Simulation summary

| formula | space group | functional | result |
|---|---|---|---|
| PbCdS$_2$ | R$\bar{3}$m | DFT-r2SCAN | volume of the unit cell (hexagonal axes, 12 atoms) 280.2 Å³; volume per atom 23.35 Å³ |
| CaLaZn | Cm | DFT-HSE06 | volume of the conventional unit cell 188.7 Å³; number of atoms in the cell 6; volume per atom 31.45 Å³ |
| CaMg$_2$Sb$_2$ | P$\bar{3}$m1 | DFT-r2SCAN | conventional cell volume (5 atoms) 142.6 Å³ |
| Ca$_2$HfO$_4$ | Pbam | r2SCAN+SOC | volume of the conventional unit cell 183.4 Å³; number of atoms in the cell 14 |
| SrV$_3$O$_8$ | C2/m | DFT-PBEsol | volume of the unit cell (Z = 2) 336.5 Å³ |
| SiGe | P63/mmc | GFN1-xTB (tight binding) | cell volume 74.31 Å³; number of atoms in the cell 4 |
| VSn4S6Se4 | P3m1 | rVV10 | cell volume V (Z = 1) 357.7 Å³ |
| Al$_6$AsP$_2$Sb$_3$ | Cm | PET-OMat-S (machine-learned potential) | volume of the unit cell (Z = 2) 618.5 Å³; volume per atom 25.77 Å³ |
| Co$_3$Mn(PO$_4$)$_4$ | Pm | r2SCAN+U | unit cell volume 268.1 Å³; number of atoms in the cell 24; volume per atom 11.17 Å³ |
| InHg3O2 | Pmma | MACE-MPA-0 (machine-learned potential) | conventional cell volume (Z = 2) 261.1 Å³; volume per atom 21.76 Å³ |
| Ba3Ta2Se9 | P21/c | DFT-PBEsol | cell volume V 1546 Å³; number of formula units Z 4 |
| Mg2SnSiN4 | I-4 | PET-OMat-S (machine-learned potential) | cell volume 200.3 Å³; number of formula units Z 2 |
| CuAl | P2$_1$3 | DFT-r2SCAN | unit cell volume (Z = 4) 106.6 Å³ |
| IrAl$_2$ | Fm$\bar{3}$m | DFT (LDA) | unit cell volume 195.6 Å³; number of atoms in the cell 12; volume per atom 16.30 Å³ |
| LiPd$_2$Sb | Fm$\bar{3}$m | PET-OMat-S (machine-learned potential) | volume of the unit cell (16 atoms) 258.8 Å³ |
| CdTi | P$\bar{6}$m2 | optB88-vdW | conventional cell volume 115.5 Å³; number of formula units Z 3; volume per atom 19.25 Å³ |
| Cs5H4F | C2/m | DFT-HSE06 | volume of the unit cell (Z = 2) 631.0 Å³ |
| Zn2PBr | P3m1 | DFT-r2SCAN | conventional cell volume 96.06 Å³; number of formula units Z 1 |
| montroydite (mercury monoxide) | - | rev-vdW-DF2 | volume of the unit cell (8 atoms) 133.2 Å³; volume per atom 16.65 Å³ |
| Ni$_2$SiSe$_4$ | Fd$\bar{3}$m | optPBE-vdW | volume of the conventional unit cell (Z = 8) 1104 Å³ |
| BiAuO$_2$ | C2/c | DFT-r2SCAN | volume of the unit cell (Z = 4) 308.3 Å³ |
| Cu$_2$InBS$_4$ | I$\bar{4}$ | DFT-HSE06 | unit cell volume 283.2 Å³; number of formula units Z 2 |
| Si3Ge | P3m1 | PET-OMAD-S (machine-learned potential) | unit cell volume 82.36 Å³; number of formula units Z 1 |
| Y2ZrN3 | Immm | DFT-r2SCAN | cell volume (Z = 2) 163.2 Å³; volume per atom 13.60 Å³ |
| TiPtCu | P$\bar{6}$m2 | BLYP | cell volume (Z = 1) 46.12 Å³ |
| Li$_2$HfMoO$_6$ | R$\bar{3}$ | PBEsol+U | cell volume (hexagonal axes, 30 atoms) 321.8 Å³ |
| Pb$_3$Se$_2$Te | P$\bar{3}$m1 | SevenNet-0 (machine-learned potential) | volume of the conventional unit cell (Z = 1) 191.1 Å³ |
| Ta$_3$NbC$_4$ | C2/m | PET-OMat-S (machine-learned potential) | cell volume V 180.4 Å³; number of formula units Z 2 |
| Hg$_2$ZnTeS$_2$ | Cmc2$_1$ | r2SCAN+rVV10 | cell volume V 625.9 Å³; number of formula units Z 4 |
| Sc2RhPd | Fm-3m | DFT-PBE | unit cell volume (16 atoms) 280.3 Å³ |
| CaNi$_2$Ge$_2$ | I4/mmm | PET-OMat-S (machine-learned potential) | unit cell volume 167.6 Å³; number of formula units Z 2; volume per atom 16.76 Å³ |
| CrVO4-type InPO4 | Cmcm | DFT-PBE | unit cell volume 304.8 Å³; number of atoms in the cell 24 |